First-principles data

r2SCAN+rVV10 gives amorphous Sb22Ge21As19Se38 (remark: a learned potential made the glass) a cv (harmonic, 100 K) of 0.207 kJ/(kg K), a cv (harmonic, 150 K) of 0.244 kJ/(kg K), a cv (harmonic, 200 K) of 0.262 kJ/(kg K), a cv (harmonic, 250 K) of 0.271 kJ/(kg K), a cv (harmonic, 300 K) of 0.276 kJ/(kg K) and a cv (harmonic, 400 K) of 0.282 kJ/(kg K). DFT (r2SCAN) gives amorphous NiCuSi (atomic ratio Ni:Cu:Si = 76:11:13) (remark: a learned potential made the glass; some cells are partly ordered) a cv (harmonic, 500 K) of 0.437 kJ/(kg K) and a cv (harmonic, 600 K) of 0.442 kJ/(kg K). r2SCAN+rVV10 predicts that amorphous Si–La–Al–O–N (23 at.% Si, 12.8 at.% La, 1.9 at.% Al, 50.4 at.% O and 11.8 at.% N) (remark: a learned potential made the glass) has a cv (harmonic, 500 K) of 0.597 kJ/(kg K) and a cv (harmonic, 600 K) of 0.628 kJ/(kg K). r2SCAN+rVV10 gives amorphous Hf–Y–O (18.8 at.% Hf, 17.4 at.% Y and 63.8 at.% O) (remark: a learned potential made the glass) a cv (harmonic, 500 K) of 0.381 kJ/(kg K) and a cv (harmonic, 600 K) of 0.393 kJ/(kg K). r2SCAN+rVV10 predicts that amorphous Hf–La–Sr–O (21.1 at.% Hf, 12.4 at.% La, 2.9 at.% Sr and 63.6 at.% O) (remark: a learned potential made the glass) has a cv (harmonic, 100 K) of 0.138 kJ/(kg K), a cv (harmonic, 150 K) of 0.197 kJ/(kg K), a cv (harmonic, 200 K) of 0.241 kJ/(kg K), a cv (harmonic, 250 K) of 0.272 kJ/(kg K), a cv (harmonic, 300 K) of 0.294 kJ/(kg K) and a cv (harmonic, 400 K) of 0.322 kJ/(kg K). r2SCAN+rVV10 gives amorphous Si–Hf–Al–O–N (19.9 at.% Si, 10.8 at.% Hf, 9.2 at.% Al, 30.1 at.% O and 30.1 at.% N) (remark: a learned potential made the glass) a cv (harmonic, 100 K) of 0.146 kJ/(kg K), a cv (harmonic, 150 K) of 0.236 kJ/(kg K), a cv (harmonic, 200 K) of 0.314 kJ/(kg K), a cv (harmonic, 250 K) of 0.380 kJ/(kg K), a cv (harmonic, 300 K) of 0.433 kJ/(kg K) and a cv (harmonic, 400 K) of 0.511 kJ/(kg K). r2SCAN+rVV10 gives amorphous GeSb4Te7 (remark: a learned potential made the glass) a cv (harmonic, 100 K) of 0.173 kJ/(kg K), a cv (harmonic, 150 K) of 0.189 kJ/(kg K), a cv (harmonic, 200 K) of 0.196 kJ/(kg K), a cv (harmonic, 250 K) of 0.200 kJ/(kg K), a cv (harmonic, 300 K) of 0.201 kJ/(kg K) and a cv (harmonic, 400 K) of 0.203 kJ/(kg K). r2SCAN+rVV10 gives amorphous Si–Mg–O (29.1 at.% Si, 6.4 at.% Mg and 64.5 at.% O) (remark: a learned potential made the glass) a cv (harmonic, 100 K) of 0.268 kJ/(kg K), a cv (harmonic, 150 K) of 0.426 kJ/(kg K), a cv (harmonic, 200 K) of 0.558 kJ/(kg K), a cv (harmonic, 250 K) of 0.667 kJ/(kg K), a cv (harmonic, 300 K) of 0.757 kJ/(kg K) and a cv (harmonic, 400 K) of 0.894 kJ/(kg K). r2SCAN+rVV10 predicts that amorphous Al–Pb–Ge–Zr–O (18.1 at.% Al, 9.1 at.% Pb, 6.3 at.% Ge, 5.9 at.% Zr and 60.6 at.% O) (remark: a learned potential made the glass) has a cv (harmonic, 500 K) of 0.501 kJ/(kg K) and a cv (harmonic, 600 K) of 0.521 kJ/(kg K). DFT (r2SCAN) predicts that amorphous Co63B22Zr15 (remark: a learned potential made the glass) has a cv (harmonic, 100 K) of 0.215 kJ/(kg K), a cv (harmonic, 150 K) of 0.298 kJ/(kg K), a cv (harmonic, 200 K) of 0.349 kJ/(kg K), a cv (harmonic, 250 K) of 0.381 kJ/(kg K), a cv (harmonic, 300 K) of 0.403 kJ/(kg K) and a cv (harmonic, 400 K) of 0.428 kJ/(kg K). DFT (r2SCAN) predicts that glassy Ni₅₂B₄₀P₈ (remark: a learned potential made the glass) has a cv (harmonic, 500 K) of 0.605 kJ/(kg K) and a cv (harmonic, 600 K) of 0.622 kJ/(kg K). r2SCAN+rVV10 gives amorphous GeTeS (atomic ratio Ge:Te:S = 8:42:50) (remark: a learned potential made the glass) a cv (harmonic, 100 K) of 0.217 kJ/(kg K), a cv (harmonic, 150 K) of 0.259 kJ/(kg K), a cv (harmonic, 200 K) of 0.283 kJ/(kg K), a cv (harmonic, 250 K) of 0.298 kJ/(kg K), a cv (harmonic, 300 K) of 0.306 kJ/(kg K) and a cv (harmonic, 400 K) of 0.316 kJ/(kg K). r2SCAN+rVV10 predicts that amorphous Hf–Zr–O (27.7 at.% Hf, 5.7 at.% Zr and 66.7 at.% O) (remark: a learned potential made the glass) has a cv (harmonic, 500 K) of 0.341 kJ/(kg K) and a cv (harmonic, 600 K) of 0.353 kJ/(kg K). r2SCAN+rVV10 predicts that amorphous Al–Ti–Mg–O (28.2 at.% Al, 7.5 at.% Ti, 3.5 at.% Mg and 60.8 at.% O) (remark: a learned potential made the glass) has a cv (harmonic, 500 K) of 0.967 kJ/(kg K) and a cv (harmonic, 600 K) of 1.01 kJ/(kg K). r2SCAN+rVV10 predicts that amorphous AsTeSe (atomic ratio As:Te:Se = 50:42:8) (remark: a learned potential made the glass) has a cv (harmonic, 500 K) of 0.252 kJ/(kg K) and a cv (harmonic, 600 K) of 0.253 kJ/(kg K). r2SCAN+rVV10 predicts that amorphous B–Mg–O–N (25.4 at.% B, 22.5 at.% Mg, 35.5 at.% O and 16.7 at.% N) (remark: a learned potential made the glass) has a cv (harmonic, 500 K) of 1.19 kJ/(kg K) and a cv (harmonic, 600 K) of 1.27 kJ/(kg K). r2SCAN+rVV10 predicts that amorphous Al–Zr–O (29 at.% Al, 9.2 at.% Zr and 61.8 at.% O) (remark: a learned potential made the glass) has a cv (harmonic, 100 K) of 0.199 kJ/(kg K), a cv (harmonic, 150 K) of 0.342 kJ/(kg K), a cv (harmonic, 200 K) of 0.466 kJ/(kg K), a cv (harmonic, 250 K) of 0.566 kJ/(kg K), a cv (harmonic, 300 K) of 0.644 kJ/(kg K) and a cv (harmonic, 400 K) of 0.749 kJ/(kg K). r2SCAN+rVV10 gives amorphous SiCOH (atomic ratio Si:C:O:H = 9:60:8:23, density 2.259 g/cm³) (remark: a learned potential made the glass) a cv (harmonic, 500 K) of 1.31 kJ/(kg K) and a cv (harmonic, 600 K) of 1.47 kJ/(kg K). r2SCAN+rVV10 predicts that amorphous SiC:H (8 at.% Si, 66 at.% C and 26 at.% H, density 2.274 g/cm³) (remark: a learned potential made the glass) has a cv (harmonic, 500 K) of 1.36 kJ/(kg K) and a cv (harmonic, 600 K) of 1.54 kJ/(kg K). r2SCAN+rVV10 gives amorphous Zr–Ba–O–N (22.7 at.% Zr, 20.2 at.% Ba, 40 at.% O and 17.1 at.% N) (remark: a learned potential made the glass) a cv (harmonic, 500 K) of 0.401 kJ/(kg K) and a cv (harmonic, 600 K) of 0.411 kJ/(kg K). r2SCAN+rVV10 predicts that amorphous La–Ta–Al–Hf–O (19 at.% La, 9.7 at.% Ta, 5.4 at.% Al, 1.8 at.% Hf and 64.2 at.% O) (remark: a learned potential made the glass) has a cv (harmonic, 100 K) of 0.155 kJ/(kg K), a cv (harmonic, 150 K) of 0.220 kJ/(kg K), a cv (harmonic, 200 K) of 0.269 kJ/(kg K), a cv (harmonic, 250 K) of 0.305 kJ/(kg K), a cv (harmonic, 300 K) of 0.330 kJ/(kg K) and a cv (harmonic, 400 K) of 0.364 kJ/(kg K). r2SCAN+rVV10 gives amorphous SiBC:H (15 at.% Si, 10 at.% B, 43 at.% C and 32 at.% H, density 2.327 g/cm³) (remark: a learned potential made the glass) a cv (harmonic, 100 K) of 0.170 kJ/(kg K), a cv (harmonic, 150 K) of 0.345 kJ/(kg K), a cv (harmonic, 200 K) of 0.531 kJ/(kg K), a cv (harmonic, 250 K) of 0.715 kJ/(kg K), a cv (harmonic, 300 K) of 0.888 kJ/(kg K) and a cv (harmonic, 400 K) of 1.18 kJ/(kg K). DFT (r2SCAN) gives amorphous FeTaBP (atomic ratio Fe:Ta:B:P = 60:6:10:24) (remark: a learned potential made the glass) a cv (harmonic, 500 K) of 0.447 kJ/(kg K) and a cv (harmonic, 600 K) of 0.454 kJ/(kg K). DFT (r2SCAN) predicts that amorphous FeHfB (atomic ratio Fe:Hf:B = 75:10:15) (remark: a learned potential made the glass) has a cv (harmonic, 100 K) of 0.199 kJ/(kg K), a cv (harmonic, 150 K) of 0.272 kJ/(kg K), a cv (harmonic, 200 K) of 0.313 kJ/(kg K), a cv (harmonic, 250 K) of 0.338 kJ/(kg K), a cv (harmonic, 300 K) of 0.355 kJ/(kg K) and a cv (harmonic, 400 K) of 0.373 kJ/(kg K).